monoclinic BaO3PbSn [#11] | r²SCAN | average electron effective mass 0.41 m_e
zinc blende OZn, at p = 3 GPa | GGA-PBE | average electron effective mass 0.13 m_e; vs observed: OZn (phase not stated) at ambient pressure: electron mass 0.24 m_e (single crystal, bare mass, above LO phonon frequency, Faraday effect)
titanite-type CaGe2O5 [C2/c] | r²SCAN | average electron effective mass 0.36 m_e
β-N3Na, uniaxially strained by +2% along [0001] | r²SCAN | average electron effective mass 1.49 m_e
wurtzite BP [P63mc], +1.6% biaxial strain in the (11-20) plane | GGA-PBE | average electron effective mass 0.35 m_e; vs observed: unstrained BP (zincblende, F-43m): electron mass 0.67 m_e (300 K)
InScN2 [P-4m2] | revPBE | average electron effective mass 0.27 m_e
cubic AsGa, (111)-plane biaxial strain: -4.5%, cell clamped out of plane | GGA-PBEsol (remark: doubtful) | average electron effective mass 0.15 m_e; vs observed: unstrained AsGa (zincblende, F-43m): electron mass 0.07 m_e
rhombohedral ClCsO3 [#160], using the RbO3Cl cell parameters | LDA | average electron effective mass 1.30 m_e